Calculated properties

Compound	Symmetry	Functional	Result
Sr2FeCrSe6	Fm-3m	DFT (PBEsol)	volume of the conventional unit cell (40 atoms) 915.3 Å³
brucite Mg(OH)2	P-3m1	vdW-DF2	volume of the conventional unit cell 43.85 Å³; number of atoms in the cell 5
LiSiTaO5	C2/c	DFT (PBEsol)	volume of the conventional unit cell 385.1 Å³; number of formula units Z 4
Mg2Cd3S5	R-3m	r2SCAN meta-GGA	volume of the conventional unit cell (hexagonal axes) 577.6 Å³; number of formula units Z 3
Rb2SnAs2	Ibam	r2SCAN meta-GGA	volume of the conventional unit cell (Z = 4) 738.2 Å³; volume per atom 36.91 Å³
ordered Hf0.5Zr0.5Se2	R-3m	MACE-MPA-0 (machine-learned potential)	volume of the conventional unit cell (hexagonal axes, 18 atoms) 395.9 Å³
Ti2SSe3	Cm	rVV10	volume of the conventional unit cell 264.9 Å³; number of atoms in the cell 12
TiO2	Pnma	PET-MAD-S 1.6 (machine-learned potential)	volume of the conventional unit cell (Z = 4) 191.3 Å³; volume per atom 15.94 Å³